{"compound": "Sm2GaSbO7", "space_group": "#74", "method": "r2SCAN meta-GGA", "remark": "4f levels left out", "energy above hull [meV/atom]": 5, "density [g/cm³]": 7.28, "formation energy with spin-orbit coupling [eV/atom]": -2.765}
{"compound": "RbNb2PS10", "space_group": "Pc", "method": "r2SCAN meta-GGA", "energy above hull [meV/atom]": 0.0, "cohesive energy [eV/atom]": 4.19, "density [g/cm³]": 2.96}
{"compound": "Ag2Se", "space_group": "#62", "method": "r2SCAN meta-GGA", "energy above hull [meV/atom]": 9, "cohesive energy [eV/atom]": 2.88, "density [g/cm³]": 8.00, "expt.": "Ag2Se (P212121): cohesive energy = 2.91 eV per atom (heats of formation); Ag2Se (orthorhombic, P212121): density = 8.237 g/cm³ (293 K, X-ray diffraction)"}
{"compound": "InGeBr3", "space_group": "#63", "method": "r2SCAN+rVV10", "energy above hull [meV/atom]": 176, "cohesive energy [eV/atom]": 2.86, "density [g/cm³]": 4.80}
{"compound": "C30H30Er2N2O16", "space_group": "P-1", "method": "r2SCAN+rVV10", "remark": "4f levels left out", "energy above hull [meV/atom]": 147, "density [g/cm³]": 2.17}
{"compound": "Cm2Br3", "space_group": "C2/m", "method": "r2SCAN+rVV10", "energy above hull [meV/atom]": 35, "cohesive energy [eV/atom]": 4.16, "density [g/cm³]": 7.95, "net moment [μB per formula unit]": 0.00, "formation energy with spin-orbit coupling [eV/atom]": -1.586}
{"compound": "K2Au(IO3)5", "space_group": "#36", "method": "r2SCAN meta-GGA", "energy above hull [meV/atom]": 0.0, "cohesive energy [eV/atom]": 2.94, "density [g/cm³]": 4.87, "formation energy with spin-orbit coupling [eV/atom]": -0.578}
{"compound": "Fr4FeSbCl12", "space_group": "P4/mmm", "method": "r2SCAN+U+rVV10", "energy above hull [meV/atom]": 0.0, "density [g/cm³]": 4.45, "formation energy with spin-orbit coupling [eV/atom]": -1.606}
{"compound": "Ba2CuTeO6", "space_group": "#12", "method": "r2SCAN meta-GGA", "energy above hull [meV/atom]": 0.0, "cohesive energy [eV/atom]": 4.73, "density [g/cm³]": 6.57, "formation energy with spin-orbit coupling [eV/atom]": -1.998}
{"compound": "2H-GaS", "method": "r2SCAN+rVV10", "energy above hull [meV/atom]": 0.0, "cohesive energy [eV/atom]": 3.83, "density [g/cm³]": 3.91, "expt.": "density = 3.86 g/cm³ (298 K)"}
{"compound": "Cs2WI6", "space_group": "#225", "method": "r2SCAN+U+rVV10", "energy above hull [meV/atom]": 6, "density [g/cm³]": 5.33}
{"compound": "K3RuO3", "space_group": "Cmcm", "method": "r2SCAN meta-GGA", "energy above hull [meV/atom]": 6, "cohesive energy [eV/atom]": 3.84, "density [g/cm³]": 3.20}
{"compound": "RbLiGa2H8", "space_group": "#148", "method": "r2SCAN meta-GGA", "energy above hull [meV/atom]": 10, "cohesive energy [eV/atom]": 2.43, "density [g/cm³]": 2.40}
{"compound": "SrHfTeO6", "space_group": "P-31c", "method": "r2SCAN meta-GGA", "energy above hull [meV/atom]": 12, "cohesive energy [eV/atom]": 5.62, "density [g/cm³]": 6.13, "formation energy with spin-orbit coupling [eV/atom]": -2.555}
{"compound": "LiBa2B5O10", "space_group": "#11", "method": "r2SCAN meta-GGA", "energy above hull [meV/atom]": 0.0, "cohesive energy [eV/atom]": 6.46, "density [g/cm³]": 3.93}
{"compound": "Nd2NCl3", "space_group": "Pbcn", "method": "r2SCAN meta-GGA", "remark": "4f levels left out", "energy above hull [meV/atom]": 0.0, "density [g/cm³]": 4.67}
{"compound": "PbZrO3", "space_group": "#148", "method": "r2SCAN+rVV10", "energy above hull [meV/atom]": 89, "cohesive energy [eV/atom]": 6.23, "density [g/cm³]": 7.00, "formation energy with spin-orbit coupling [eV/atom]": -2.646, "expt.": "PbZrO3 (Pbam): density = 8.3 g/cm³"}
{"compound": "KCa2AtO6", "space_group": "#146", "method": "r2SCAN meta-GGA", "energy above hull [meV/atom]": 39, "density [g/cm³]": 4.48, "formation energy with spin-orbit coupling [eV/atom]": -1.692}
{"compound": "Na2MnSe3", "space_group": "#12", "method": "r2SCAN meta-GGA", "energy above hull [meV/atom]": 13, "cohesive energy [eV/atom]": 3.15, "density [g/cm³]": 4.25}
{"compound": "LiSr2TcO6", "space_group": "P21/c", "method": "r2SCAN meta-GGA", "energy above hull [meV/atom]": 0.0, "cohesive energy [eV/atom]": 5.24, "density [g/cm³]": 5.17}
{"compound": "Cs2NaTaSe4", "space_group": "#70", "method": "r2SCAN+rVV10", "energy above hull [meV/atom]": 27, "cohesive energy [eV/atom]": 4.03, "density [g/cm³]": 4.36, "formation energy with spin-orbit coupling [eV/atom]": -1.298}
{"compound": "ordered Ba0.25Sr0.75O", "space_group": "#65", "method": "r2SCAN meta-GGA", "energy above hull [meV/atom]": 26, "cohesive energy [eV/atom]": 5.24, "density [g/cm³]": 5.29}
{"compound": "ZnO", "space_group": "Pbca", "method": "r2SCAN meta-GGA", "energy above hull [meV/atom]": 37, "cohesive energy [eV/atom]": 3.76, "density [g/cm³]": 5.47, "expt.": "ZnO (P63mc): cohesive energy = 728.18 kJ/mol, or 3.7735 eV per atom (atomisation enthalpy at 298 K), density = 5.606 g/cm³ (bulk)"}
{"compound": "BiGaCr2S6", "space_group": "P21/m", "method": "r2SCAN meta-GGA", "energy above hull [meV/atom]": 4, "cohesive energy [eV/atom]": 3.82, "density [g/cm³]": 4.64, "formation energy with spin-orbit coupling [eV/atom]": -0.809}